Calculated properties

crystal  space group  case  method  remark  result
CrO4Ru8Ti3Zr12  R-3m  double counting: fixed, bands: r2scan, kelvin: 600  r2SCAN+DMFT at 600 K with a fixed double counting  -  magnetic ions' share of the states at the poorer edge of the gap by DMFT, taken as 0 if there is no gap or a wide band sets it 0.00 %
CCsN4O2  P-1  -  r2SCAN  -  net magnetic moment 0.00 μB/atom
MgLa2GeO6  R-3  -1% biaxial strain in the (0001) plane  WC  doubtful  hole mass (harmonic mean over directions) 1.721 m_e
F11Li3Ni5O  P1  -  r2SCAN+U  -  magnetisation 0.34 T
Pt2S6V  C2/m  -  rVV10  -  volume 19.9 Å³/atom
BaSnSb2  I4/mcm  (100) surface, ending in Sb over BaSn  r2SCAN+rVV10  -  work function 4.53 eV
ordered Mg0.2Cd0.8Se0.4Te0.6 (010)  Cm  4.5 Å thin film  HSE06  -  surface energy 0.22 J/m2
CHf4In2P  P-3m1  -  r2SCAN  -  formation energy -0.80 eV/atom
Cd5TeS4  I-4m2  N on S's site, site 4f at 0 0.5 0.64  r2SCAN+rVV10 with HSE06 band edges  -  transition level above valence band (0/-1) 0.09 eV; transition level below conduction band (0/-1) 1.29 eV
Cs2Ga2Sb2O7  P-3m1  121Sb Mössbauer spectrum  r2SCAN  -  isomer shift against InSb (Sb) -1.19 mm/s; quadrupole coupling (Sb) 14.23 mm/s; field gradient Vzz (Sb) -32.5 ×10²¹ V/m²; field gradient's asymmetry (Sb) 0.00
ordered Ag2ZnSn0.5Si0.5O4  P1  (100)-plane biaxial strain: -1.6%  GW (G0W0@r2SCAN)  -  calculated band gap 1.48 eV
In4SeS3  Cm  -  r2SCAN+D3(BJ)  -  lowest optical phonon at the zone centre (negative if imaginary) 45.82 cm⁻¹